Simulation summary

Ca2InGa3Al4 (P-4m2, no. 115) was studied in LDA, where its density of states within about 0.4 eV of the Fermi level equals 0.299 states/eV per atom.
Within HSE06+D3(BJ), HfTaS2Se2 (P2/m) is found to have a density of states within about 0.4 eV of the Fermi level of 0.296 states/eV per atom.
Within HSE06, Ru2PdNiSiGe3 (Cm, no. 8) is found to have a density of states within about 0.4 eV of the Fermi level of 0.211 states/eV per atom.
Within r²SCAN+SOC, La substituting for Ti in L12 TiPt3 (Pm-3m) (1 in 8) is found to have a density of states within about 0.4 eV of the Fermi level of 0.435 states/eV per atom.